First-principles data

Crystal & Theory & Remark & Density of the dielectric [g/cm³] & Insulator ε$_{∞}$ \\
\hline
amorphous Hf0.8Ti0.2O2 on GaN & r2SCAN meta-GGA & a learned potential made the glass & 7.80 & 4.19 \\
amorphous Y0.7B0.3O1.5 on GaN & r2SCAN meta-GGA & a learned potential made the glass & 4.360 & 3.349 \\
4H-SiC with an a-Si$_{0.9}$Ba$_{0.1}$O$_{1.9}$ overlayer & r2SCAN meta-GGA & a learned potential made the glass & 2.649 & 2.272 \\
GaN with an a-Ge$_{0.7}$Al$_{0.3}$O$_{1.85}$ overlayer & r2SCAN meta-GGA & a learned potential made the glass & 3.327 & 2.524 \\
GaN with an a-Sc$_{0.6}$Ti$_{0.4}$O$_{1.7}$ overlayer & r2SCAN meta-GGA & a learned potential made the glass & 3.516 & 4.293 \\
WSe$_{2}$ monolayer with an a-In$_{2}$O$_{3}$ overlayer & r2SCAN meta-GGA & a learned potential made the glass; this method failed its lab check & 6.756 & 4.664 \\
amorphous Si1O1.22N0.52 on monolayer WS2 & r2SCAN meta-GGA & a learned potential made the glass; this method failed its lab check & 2.412 & 2.592 \\